First-principles data

Within r²SCAN, RbBiO2 in C2/c is found to have a conduction band edge slope dE_c/dT at 300 K with fixed lattice parameters of -0.34 meV/K, a zero-point shift ΔE_CBM excluding lattice expansion of -140 meV and a CBM renormalization at 300 K without thermal expansion of -202 meV.
Within MACE-MPA-0 (machine-learned potential), V3C2 in R-3c is found to have an elastic modulus C44 of 134.2 GPa, a polycrystalline Poisson's ratio ν (Hill average) of 0.327, a polycrystalline P-wave velocity of 8.912 km/s, a transverse wave speed c_T in a polycrystalline solid of 4.516 km/s and a θ_D^el of 694.6 K.
CsRbGa2As2O7 in Imm2 was studied in r²SCAN, where its bulk modulus equals 51 GPa.
Within LDA, Sc2IrCo in Fm-3m is found to have a ΔH_f of -0.75 eV per atom.
Within r2SCAN+rVV10, CaSc2Te4 in P2/m is found to have a mean vibrational wavenumber of the Ca sublattice of 163 cm⁻¹, a mean vibrational wavenumber of the Sc sublattice of 181 cm⁻¹ and a mean vibrational wavenumber of the Te sublattice of 99 cm⁻¹.
Within r²SCAN, MoCo2Zn in Fm-3m is found to have a magnetic moment of 0.51 μ_B/atom.
Zr6O3N in R32 (R32 atomic arrangement with 50% mixed pairs) was studied in optPBE-vdW, where its mean density of states in a window of roughly ±0.4 eV centred on E_F equals 0.413 states/eV per atom.
Within r²SCAN, V2Ru3Si2 in R3m is found to have an interband transition threshold of 0.64 eV, a percentage of solar radiation absorbed by an opaque slab of 43 %, a daylight transmittance of a 10 nm film of 10 %, a hyperbolic window width of 0.00 eV and a mean ε2 over 800–2500 nm (interband only, no Drude term) of 11.
Within r2SCAN with HSE06 band edges, sulfur-site nitrogen in BaLa2ZnS5 in I4/mcm (16l site at (0.15, 0.65, 0.36)) is found to have an ε(2+/+) − E_v of 0.57 eV, an E_c − ε(2+/+) of 1.76 eV, an ε(+/−) − E_v of 0.81 eV and an E_c − ε(+/−) of 1.52 eV.
Within HSE, wurtz-stannite Ag2HgGeS4 is found to have a calculated bandgap energy of 1.35 eV.
Within r2SCAN with spin–orbit coupling, free carriers (electrons) in In4AsP3 in Amm2 is found to have a Seebeck coefficient S at T = 900 K and doping concentration 1e+18 cm⁻³ of -299 μV/K and a Seebeck coefficient S at T = 900 K and doping concentration 1e+19 cm⁻³ of -139 μV/K.
Na3MoCl6 in P-31c was studied in r2SCAN+U+rVV10, where its abs(C_Q) for Cl equals 19.9 MHz and its highest Cl NQR frequency equals 10.0 MHz.